With DFT (r2SCAN), we obtain for Ta$_2$Nb (I4/mmm, tetragonal) a R at λ = 450 nm of 46 %, a R at λ = 550 nm of 41 %, a R at λ = 633 nm of 50 % and a R at λ = 650 nm of 55 %.
With DFT (LDA), we obtain for BaAuAl2Ge (I4mm) an electronic density of states near the Fermi level (within about 0.2 eV) of 0.306 states/eV per atom.
Calculations on Au$_2$CdGeS$_4$ (Amm2, orthorhombic) with DFT (r2SCAN) yield an electronic density of states near the Fermi level (within about 0.2 eV) of 0.164 states/eV per atom.
With r2SCAN + spin-orbit coupling, we obtain for AgGa$_5$Se$_4$S$_4$ (P-42m, tetragonal) (remark: The undoped crystal's own electrons and holes change the coefficient by 10 μV/K or more up to 10¹⁸ per cm³ at 900 K, and the second set's often at heavier doping and lower temperature too. Those values hang on the gap, and on giving electrons and holes the same relaxation time. r2SCAN usually makes a gap too narrow. HSE06 gives these bands a gap of 1.49 eV) an undoped a-axis Seebeck coefficient at 600 K of -307 μV/K, an undoped a-axis Seebeck coefficient at 900 K of -190 μV/K, a Seebeck tensor component S$_{cc}$ at 600 K without doping of -833 μV/K and a Seebeck tensor component S$_{cc}$ at 900 K without doping of -601 μV/K.
With r2SCAN+rVV10, we obtain for AuSnTe$_3$ (P-1, triclinic) a Fermi-level DOS projected onto Au 5d orbitals (per eV per Au atom) of 0.088, a Fermi-level DOS projected onto Sn 5s orbitals (per eV per Sn atom) of 0.034, a Fermi-level DOS projected onto Sn 5p orbitals (per eV per Sn atom) of 0.050, a Fermi-level DOS projected onto Te 5s orbitals (per eV per Te atom) of 0.010 and a Fermi-level DOS projected onto Te 5p orbitals (per eV per Te atom) of 0.24.
With r2SCAN+rVV10, we obtain for TaS$_2$(0001) (R-3m, rhombohedral) (S termination above Ta, S and S) a γ$_{surf}$ of 0.2 J m-2.
Calculations on Sb on Sc's site in CuScSb2S5 (Cmc21) (in the growth that favours it most) with r2SCAN+rVV10 with HSE06 band edges (remark: further charges may be stable) yield a defect formation energy ΔH$_D$,q (q = +2, E$_F$ = E$_V$) of -0.08 eV, a defect formation energy ΔH$_D$,q (q = +1, E$_F$ = E$_V$) of 0.24 eV and a defect formation energy ΔH$_D$,q (q = 0, E$_F$ = E$_V$) of 0.54 eV.
With r2SCAN+rVV10, we obtain for 1L MoS$_2$ on a Ti$_2$CCl$_2$ electrode a work of separation without relaxation of 0.300 J m-2, an interlayer distance of 3.22 Å, a contact work function of 4.62 eV and a sheet-induced vacuum level shift of 0.170 eV.
With r2SCAN+U, we obtain for Sr$_3$NiFe$_2$O$_9$ (P-3m1, trigonal) a ρλ along the worst axis of 40.2 ×10⁻¹⁶ Ω m² and a spin polarization of the current of 71 %.
Calculations on ZnNiF$_6$ (R-3, rhombohedral) with r2SCAN+U yield a Zn phonon band center of 186 cm-1, a Ni phonon band center of 396 cm-1 and a F phonon band center of 336 cm-1.
Calculations on Ta$_4$VRu$_3$ (P4/mmm, tetragonal) with DFT (r2SCAN) yield a C$_{abs}$/V of a small sphere in water (400–700 nm) of 9.2 μm²/μm³ and a C$_{abs}$/V of a small sphere in water (700–1350 nm) of 3.2 μm²/μm³.
Calculations on ZnAu2SiTe4 (I-42m) with r2SCAN+rVV10 yield a DOS at the Fermi level of 0.005 per eV per atom.
Calculations on Mo$_2$AlC (R3m, rhombohedral) with DFT (r2SCAN) yield an enthalpy of formation of -0.2 eV per atom.
Calculations on sulfur substituting for selenium in AlSiSe$_3$ (P-31m, trigonal) (growth conditions most conducive to defect formation) with r2SCAN+rVV10 with HSE06 band edges yield a defect formation energy ΔH$_D$,q (q = 0, E$_F$ = E$_V$) of 0.19 eV, a defect formation energy ΔH$_D$,q (q = -1, E$_F$ = E$_V$) of 2.85 eV and a defect formation energy ΔH$_D$,q (q = -2, E$_F$ = E$_V$) of 4.60 eV.
Calculations on Cr$_3$O$_8$ (Pnnm, orthorhombic) with r2SCAN+U yield a T$_C$ of 36 K, a MFA critical temperature T$_c$ of 46 K, a Weiss constant θ of 46 K, a magnon band width of 23 meV, a spin-wave stiffness coefficient of 68 meV Å² and an exchange stiffness coefficient of 0.36 pJ/m.
With r2SCAN+rVV10, we obtain for VRhTe$_4$ (2L) a k$_n$ of 77.0 GPa/nm, a shear-mode force constant per unit area of 22.7 GPa/nm and an interlayer gap d$_{gap}$ (nucleus to nucleus) of 2.683 Å.
With r2SCAN+rVV10, we obtain for a-Ge$_{16}$As$_{11}$Se$_{73}$ (remark: a learned potential made the glass) a harmonic lattice specific heat C$_V$ at 500 K of 0.315 J/(g K) and a harmonic lattice specific heat C$_V$ at 600 K of 0.317 J/(g K).
With DFT (r2SCAN), we obtain for Ca$_2$FePt$_3$Si$_4$ (P-4m2, tetragonal) a Fermi-level DOS projected onto Ca 3d orbitals (per eV per Ca atom) of 0.25, a Fermi-level DOS projected onto Fe 3d orbitals (per eV per Fe atom) of 1.09, a Fermi-level DOS projected onto Pt 5d orbitals (per eV per Pt atom) of 0.19 and a Fermi-level DOS projected onto Si 3p orbitals (per eV per Si atom) of 0.28.
Calculations on Fe$_5$Co$_2$ (I4/mmm, tetragonal) with DFT (r2SCAN) yield a second-order elastic constant C$_{11}$ of 290 GPa, a second-order elastic constant C$_{12}$ of 157 GPa, a second-order elastic constant C$_{13}$ of 144 GPa, a second-order elastic constant C$_{33}$ of 283 GPa, a second-order elastic constant C$_{44}$ of 132 GPa and a second-order elastic constant C$_{66}$ of 133 GPa.
With DFT (r2SCAN), we obtain for RuS$_2$ (Pnnm, orthorhombic) (T = 600 K) a cubic anharmonic force as a percentage of the harmonic force at classical thermal displacements of 14, a 4ph percentage of the scattering rate of heat-carrying modes of 5 and a percentage contribution of tunneling to thermal conductivity of 1.
Calculations on RbCeTe$_2$ (R-3m, rhombohedral) with DFT (r2SCAN) yield a magnetic moment of 0.2 μ_B/atom.
Calculations on the (10-11) surface of Co3Sb4O6F6 (R3) (ending in F (out of OF) over F and, on the other side, ending in Sb over O (out of OF) and OF) with r2SCAN+U yield an avg. surface energy γ$_s$ of 0.59 J m-2 and a half the trace of the mean surface stress tensor (tensile positive) of 0.4 N/m.
With HSE06 + spin-orbit coupling, we obtain for electrons in SrBiF5 (C2/c) a thermoelectric power at 900 K and a carrier density of 1e+18 cm⁻³ of -797 μV/K, a thermoelectric power at 900 K and a carrier density of 1e+19 cm⁻³ of -599 μV/K, a thermoelectric power at 900 K and a carrier density of 1e+20 cm⁻³ of -401 μV/K and a thermoelectric power at 900 K and a carrier density of 1e+21 cm⁻³ of -205 μV/K.
Calculations on Zn(N3)2 (C2) with hybrid DFT (HSE06) yield a theoretical band-gap energy of 5.0 eV.